{"compound": "tetragonal Ga₄Pd₃IrSr₂", "space_group": "P-4m2, tetragonal", "method": "r²SCAN", "states at Fermi level with spin-orbit coupling [per eV per atom]": 0.42}
{"compound": "rhombohedral InPtRh₂Sc₄", "space_group": "R-3m, rhombohedral", "method": "r²SCAN", "states at Fermi level with spin-orbit coupling [per eV per atom]": 0.54}
{"compound": "tetragonal Pt₂HfMg", "space_group": "P4/mmm, tetragonal", "method": "r²SCAN", "states at Fermi level with spin-orbit coupling [per eV per atom]": 0.45, "cohesive energy with spin-orbit coupling [eV/atom]": 5.50}
{"compound": "monoclinic OsAg₂NaBr₈", "space_group": "P2/m, monoclinic", "method": "r2SCAN+rVV10", "states at Fermi level with spin-orbit coupling [per eV per atom]": 0.36}
{"compound": "cubic Pd₇Te", "space_group": "Fm-3m, cubic", "method": "r²SCAN", "states at Fermi level with spin-orbit coupling [per eV per atom]": 1.19}
{"compound": "TaCrB3", "space_group": "Cmcm", "method": "r²SCAN", "states at Fermi level with spin-orbit coupling [per eV per atom]": 0.38, "cohesive energy with spin-orbit coupling [eV/atom]": 6.51}
{"compound": "orthorhombic Pt₄Mg", "space_group": "Imma, orthorhombic", "method": "r²SCAN", "states at Fermi level with spin-orbit coupling [per eV per atom]": 0.63, "cohesive energy with spin-orbit coupling [eV/atom]": 4.88}
{"compound": "tetragonal BiLaCa", "space_group": "I4/mmm, tetragonal", "method": "r2SCAN+rVV10", "states at Fermi level with spin-orbit coupling [per eV per atom]": 0.65}
{"compound": "cubic Co₃U₃Sb₄", "space_group": "I-43d, cubic", "method": "r²SCAN", "states at Fermi level with spin-orbit coupling [per eV per atom]": 0.53}
{"compound": "tetragonal Au₈Fe", "space_group": "I4/mmm, tetragonal", "method": "r²SCAN", "states at Fermi level with spin-orbit coupling [per eV per atom]": 0.41}
{"compound": "orthorhombic PtY₂Si₃", "space_group": "Fmmm, orthorhombic", "method": "r²SCAN", "states at Fermi level with spin-orbit coupling [per eV per atom]": 0.43, "cohesive energy with spin-orbit coupling [eV/atom]": 5.63}
{"compound": "LaMgOsO6", "space_group": "P312", "method": "r²SCAN", "states at Fermi level with spin-orbit coupling [per eV per atom]": 0.42, "cohesive energy with spin-orbit coupling [eV/atom]": 5.63}